Calculated properties

trigonal LuGa3Al2 (P-3m1) by MACE-MPA-0 (machine-learned potential) → lowest optical phonon at the zone centre (negative if imaginary) 67.18 cm⁻¹
tetragonal ordered Mg0.5Zn0.5SnAs2 (I-4), -1% biaxial strain in the (100) plane by PBEsol → lowest optical phonon at the zone centre (negative if imaginary) 54.41 cm⁻¹
Pd3S2 (R32) by HISS → lowest optical phonon at the zone centre (negative if imaginary) 113.2 cm⁻¹
ZnGa2Te4 (P-42m) by HSE06 → lowest optical phonon at the zone centre (negative if imaginary) 58.08 cm⁻¹
MgHgS2 (P3m1), +1.5% uniaxial strain along [1-100] by PBEsol → lowest optical phonon at the zone centre (negative if imaginary) 23.22 cm⁻¹
rhombohedral BaCuZnIn (R3m) by r2SCAN → lowest optical phonon at the zone centre (negative if imaginary) 61.44 cm⁻¹
monoclinic KTlTeSe4 (Cm), +2.4% biaxial strain in the (001) plane, other dimensions held by PBEsol → lowest optical phonon at the zone centre (negative if imaginary) 27.24 cm⁻¹
cubic ScTiMo4 (F-43m) by PBEsol → lowest optical phonon at the zone centre (negative if imaginary) 165.1 cm⁻¹, electron-phonon coupling constant λ 0.374, electrons' mean free path at 300 K 6.511 nm
cubic ordered Ga0.25Al0.75As (P-43m) by PBEsol → lowest optical phonon at the zone centre (negative if imaginary) 79.49 cm⁻¹, mean lattice thermal conductivity at 300 K 40.70 W/(m K), mean lattice thermal conductivity at 300 K with a single isotope of each element 41.09 W/(m K)
trigonal HfO2 (hafnium(IV) oxide) (P-3m1) by LDA → lowest optical phonon at the zone centre (negative if imaginary) 307.4 cm⁻¹
VClBr3 (Pmn21), at 4 GPa by r²SCAN+D3(BJ) → lowest optical phonon at the zone centre (negative if imaginary) -230.1 cm⁻¹
tetragonal Ba3Ti2O7 (I4/mmm) by rigid-ion Morse (force field) → lowest optical phonon at the zone centre (negative if imaginary) 74.88 cm⁻¹